| crystal | symmetry | method | remark | result |
|---|---|---|---|---|
| CuMg30O32Sr | No. 123 | r2SCAN+U | - | maximum magnetic moment on an individual atom 0.70 Bohr magnetons; volume magnetization μ0M 0.00 T; ferromagnetic stabilization energy relative to the lowest competing magnetic order -3 meV per magnetic atom |
| Ca15O32Tc | No. 139 | DFT-r2SCAN | the magnetic order is undecided | maximum magnetic moment on an individual atom 3.63 Bohr magnetons; volume magnetization μ0M 0.10 T; ferromagnetic stabilization energy relative to the lowest competing magnetic order -1 meV per magnetic atom |
| MgO4Ru | No. 109 | DFT-r2SCAN | the magnetic order is undecided | maximum magnetic moment on an individual atom 0.90 Bohr magnetons; volume magnetization μ0M 0.36 T; absolute spin polarisation at the Fermi level 100 %; ferromagnetic stabilization energy relative to the lowest competing magnetic order 1 meV per magnetic atom |
| Lu2Mn2O5 | No. 58 | r2SCAN+U | - | maximum magnetic moment on an individual atom 4.07 Bohr magnetons; volume magnetization μ0M 0.00 T; ferromagnetic stabilization energy relative to the lowest competing magnetic order -59.6 meV per magnetic atom |
| O4SnV | No. 65 | DFT-HSE06 | - | maximum magnetic moment on an individual atom 0.81 Bohr magnetons; volume magnetization μ0M 0.18 T; ferromagnetic stabilization energy relative to the lowest competing magnetic order 0.0 meV per magnetic atom |
| CsFeIrSc4Te2 | No. 123 | DFT-r2SCAN | - | maximum magnetic moment on an individual atom 2.02 Bohr magnetons; volume magnetization μ0M 0.05 T; absolute spin polarisation at the Fermi level 5 %; ferromagnetic stabilization energy relative to the lowest competing magnetic order 4 meV per magnetic atom |
| Co8RhGe8Te7 | P1 | DFT-r2SCAN | - | maximum magnetic moment on an individual atom 0.98 Bohr magnetons; volume magnetization μ0M 0.00 T |
| Mg3MnN4Sc | No. 11 | DFT-HSE06 | - | maximum magnetic moment on an individual atom 1.75 Bohr magnetons; volume magnetization μ0M 0.00 T; ferromagnetic stabilization energy relative to the lowest competing magnetic order -20 meV per magnetic atom |
| Fe19O32Zn4 | No. 8 | r2SCAN+U | - | maximum magnetic moment on an individual atom 4.01 Bohr magnetons; volume magnetization μ0M 1.24 T; ferromagnetic stabilization energy relative to the lowest competing magnetic order -98 meV per magnetic atom |
| ZnCo3Fe8O16 | R3m | r2SCAN+U | - | maximum magnetic moment on an individual atom 4.01 Bohr magnetons; volume magnetization μ0M 1.20 T; ferromagnetic stabilization energy relative to the lowest competing magnetic order -76.7 meV per magnetic atom |
| GeMn2Sn | No. 11 | DFT-r2SCAN | the magnetic order is undecided | maximum magnetic moment on an individual atom 3.72 Bohr magnetons; volume magnetization μ0M 1.03 T; absolute spin polarisation at the Fermi level 24 %; ferromagnetic stabilization energy relative to the lowest competing magnetic order 0.0 meV per magnetic atom |
| RuB | F-43m | DFT-r2SCAN | - | maximum magnetic moment on an individual atom 0.71 Bohr magnetons; volume magnetization μ0M 0.41 T; absolute spin polarisation at the Fermi level 57 %; ferromagnetic stabilization energy relative to the lowest competing magnetic order 61 meV per magnetic atom |